- AlBN2 in R3m: SCAN unit-cell volume (hexagonal axes, 24 atoms) 195.2 Å³
- CsKAgInCl6 in I-4m2: GGA-PBEsol unit-cell volume 550.2 Å³, number of formula units Z 2, volume per atom 27.51 Å³
- NaPd3H2 in Cmmm: r2SCAN+rVV10 unit-cell volume 134.8 Å³, number of formula units Z 2
- Sc2TcAl in P4/mmm: r²SCAN unit-cell volume (4 atoms) 72.00 Å³
- KHg3 in Pm-3n: r²SCAN unit-cell volume 238.9 Å³, number of atoms in the cell 8, volume per atom 29.86 Å³
- ScHfN2 in R-3m: r²SCAN unit-cell volume (hexagonal axes, Z = 3) 137.6 Å³
- RbK2TlI4 in P2/m: GGA-PBEsol unit-cell volume 350.4 Å³, number of atoms in the cell 8, volume per atom 43.80 Å³
- Ga5Al2P2As5 in R3m: PET-MAD-S 1.6+D3(BJ) (machine-learned potential) unit-cell volume (hexagonal axes) 913.6 Å³, number of atoms in the cell 42